Simulation summary

Calculations on Cs2TaBr4I2 [I4/mmm] with DFT (PBEsol) yield a cell volume of 652.1 Å³, a number of formula units Z of 2 and a volume per atom of 36.23 Å³.
Calculations on Al₂LaLuO₆ [P4/mmm] with DFT (PBEsol) yield a cell volume (Z = 1) of 102.4 Å³.
With DFT (r2SCAN), we obtain for Al₇Ti [Fm-3m] a cell volume of 507.5 Å³, a number of formula units Z of 4 and a volume per atom of 15.86 Å³.
Calculations on LuInOS [Cmme] with DFT (PBEsol) yield a cell volume of 299.3 Å³ and a number of atoms in the cell of 16.
With SevenNet-l3i5 (machine-learned potential), we obtain for cubic LaAlO3 [Pm-3m] a cell volume (5 atoms) of 55.35 Å³.
With DFT (r2SCAN), we obtain for Cu₃Mo [P3] a cell volume (80 atoms) of 1007 Å³ and a volume per atom of 12.59 Å³.
With PET-OMat-S (machine-learned potential), we obtain for barium iron tantalate (Ba₂FeTaO₆) [P4/mmm] (remark: not the ground state) a cell volume of 138.8 Å³ and a number of atoms in the cell of 10.
With r²SCAN+rVV10, we obtain for Cu₃Ga₂P₄ [P3m1] a cell volume of 1211 Å³, a number of formula units Z of 8 and a volume per atom of 16.82 Å³.
Calculations on Nb6HgAl [P4/nmm] with DFT (r2SCAN) yield a cell volume (Z = 2) of 290.2 Å³ and a volume per atom of 18.14 Å³.
With DFT (r2SCAN), we obtain for TiTaC [P3m1] a cell volume (3 atoms) of 40.26 Å³ and a volume per atom of 13.42 Å³.
With PET-MAD-S 1.6 (machine-learned potential), we obtain for Ra2TeH2 [I4/mmm] a cell volume (10 atoms) of 307.6 Å³ and a volume per atom of 30.76 Å³.
With r²SCANh, we obtain for GaO₃Tl [P6₃/mmc] a cell volume (Z = 2) of 121.2 Å³.
Calculations on Br₆Cs₂MnSn [Fm-3m] with r²SCAN+U+rVV10 yield a cell volume (40 atoms) of 1384 Å³.
With DFT (r2SCAN), we obtain for wurtzite-derived beryllium silicon nitride a cell volume of 133.4 Å³ and a number of formula units Z of 4.
With r²SCAN+rVV10, we obtain for Pt₂Si₂Sr [P4/nmm] a cell volume of 181.3 Å³ and a number of atoms in the cell of 10.
With DFT (r2SCAN), we obtain for ordered Al₀.₂₅Ga₀.₇₅Sb₀.₇₅As₀.₂₅ [Cm] a cell volume of 438.3 Å³ and a number of atoms in the cell of 16.